[r2SCAN+rVV10] tetragonal neodymium antimonide (No. 123): average interband ε₂ between 800 and 2500 nm = 24
[r²SCAN] tetragonal MgAg9Zn2 (No. 123): average interband ε₂ between 800 and 2500 nm = 12
[r²SCAN] monoclinic BaIrIn (No. 12): average interband ε₂ between 800 and 2500 nm = 25
[r²SCAN] hexagonal Ba2Zn2SnSi (No. 187): average interband ε₂ between 800 and 2500 nm = 14
[r²SCAN] rhombohedral Pt4Ag (No. 166): average interband ε₂ between 800 and 2500 nm = 54
[r²SCAN] cubic BaCaZnIn (No. 216): average interband ε₂ between 800 and 2500 nm = 26
[r2SCAN+rVV10] orthorhombic Sr2PdAs3 (No. 69): average interband ε₂ between 800 and 2500 nm = 11
[r²SCAN] orthorhombic Ti4SiC2 (No. 63): average interband ε₂ between 800 and 2500 nm = 28
[r²SCAN] trigonal ScHf3Al8 (No. 156): average interband ε₂ between 800 and 2500 nm = 44
[r²SCAN] hexagonal La10Si8N3 (No. 189): average interband ε₂ between 800 and 2500 nm = 15
[r²SCAN] Cr2NiRh (P4/mmm): average interband ε₂ between 800 and 2500 nm = 48
[r²SCAN] tetragonal Ti2AlSi2 (No. 127): average interband ε₂ between 800 and 2500 nm = 23
[r2SCAN+rVV10] rhombohedral nickel disulfide (No. 166): average interband ε₂ between 800 and 2500 nm = 16
[r²SCAN] Hf5S8 (C2/m): average interband ε₂ between 800 and 2500 nm = 14
[r²SCAN] tetragonal YIr2Al2 (No. 129): average interband ε₂ between 800 and 2500 nm = 28
[r²SCAN] tetragonal Y2IrSi2 (No. 127): average interband ε₂ between 800 and 2500 nm = 18
[r²SCAN] monoclinic SrCu2Sb2 (No. 12): average interband ε₂ between 800 and 2500 nm = 20
[r²SCAN] hexagonal Ti2PbC (No. 194): average interband ε₂ between 800 and 2500 nm = 26
[r²SCAN] TiRh5In4 (P4/mmm): average interband ε₂ between 800 and 2500 nm = 33